Simulation summary

We ran PET-MAD-S 1.6 (machine-learned potential) on In4AgAu (space group P4/mmm) and found that its cell volume is 144.1 Å³ and its number of formula units Z is 1.